Calculated properties

| compound | symmetry | theory | result |
|---|---|---|---|
| rock-salt MgSe | Fm-3m | RPBE+D3+SOC | conventional cell volume 164.0 Å³; number of formula units Z 4; volume per atom 20.50 Å³ |
| RhSnV | F4̄3m | DFT-LDA | conventional cell volume (12 atoms) 208.9 Å³; volume per atom 17.41 Å³ |
| Mn₂P₂Sr | P3̄m1 | GGA-PBEsol | conventional cell volume 86.61 Å³; number of atoms in the cell 5 |
| BiGeO₆Sb | P312 | r²SCAN | conventional cell volume (Z = 1) 114.8 Å³ |
| BaHg | Pm3̄m | r²SCAN | conventional cell volume 72.22 Å³; number of formula units Z 1 |
| Ca₄NSbTe | Cmcm | GGA-PBEsol | conventional cell volume 707.8 Å³; number of atoms in the cell 28; volume per atom 25.28 Å³ |
| ordered Mg₀.₇₅Zn₀.₂₅S₀.₂₅Te₀.₂₅Se₀.₅ | Amm2 | PET-OMAD-S (machine-learned potential) | conventional cell volume 412.7 Å³; number of atoms in the cell 16 |
| Cd₄MgSSe₄ | P1 | GGA-PBEsol | conventional cell volume 269.6 Å³; number of formula units Z 1 |
| I₆PbSnTl₂ | P4/mmm | GGA-PBE | conventional cell volume (Z = 1) 499.0 Å³ |
| ordered Zr₀.₅Ti₀.₅Si | Pmn2₁ | MACE-MPA-0 (machine-learned potential) | conventional cell volume 129.7 Å³; number of atoms in the cell 8 |
| BeCu₂SiTe₄ | I4̄2m | r2SCAN+rVV10 | conventional cell volume (Z = 2) 396.3 Å³ |
| GaHKSb | R3m | DFT-LDA | conventional cell volume (hexagonal axes) 286.3 Å³; number of atoms in the cell 12; volume per atom 23.86 Å³ |
| Ca₈Mo₇O₃₂V | P4̄ | r2SCAN+U | conventional cell volume (Z = 1) 620.2 Å³ |
| FeS₈V₄ | P6₃/mmc | r²SCAN | conventional cell volume (26 atoms) 431.6 Å³ |
| indium monoarsenide | Pa3̄ | r²SCAN | conventional cell volume (Z = 8) 417.8 Å³ |
| CSi₅Sn₂ | P4̄2m | TM | conventional cell volume (Z = 1) 158.5 Å³ |
| titanous chloride | Immm | r2SCAN+rVV10 | conventional cell volume 180.9 Å³; number of atoms in the cell 8 |
| copper zinc tin sulphide | I4̄ | HSE06+D3 | conventional cell volume (16 atoms) 309.6 Å³; volume per atom 19.35 Å³ |
| bismuth tellurium chloride | Pnma | r2SCAN+rVV10 | conventional cell volume (Z = 4) 368.0 Å³ |
| BiAsO3 | P21/c | r2SCAN+D4 | conventional cell volume 300.4 Å³; number of atoms in the cell 20 |
| AlBN2 | R3m | MS2 | conventional cell volume (hexagonal axes) 194.8 Å³; number of atoms in the cell 24 |
| CrO₂Sb₂Se₃ | I4/mmm | GGA-PBEsol | conventional cell volume 279.8 Å³; number of atoms in the cell 16 |
| Ge₅Si₃ | P4̄3m | DFT-LDA | conventional cell volume 169.3 Å³; number of formula units Z 1 |
| AuCa₆Sb₂ | P6̄2m | r2SCAN+rVV10 | conventional cell volume 269.8 Å³; number of atoms in the cell 9 |